Computed values

GaNb2F11 (space group No. 72) was studied in r2SCAN, where its unit cell volume (Z = 4) equals 936.3 Å³ and its volume per atom equals 16.72 Å³.